SrRh3Ga2 in P6/mmm by r²SCAN → elastic constant C11 203 GPa, elastic constant C12 67.4 GPa, elastic constant C13 111 GPa, elastic constant C33 238 GPa, elastic constant C44 73.7 GPa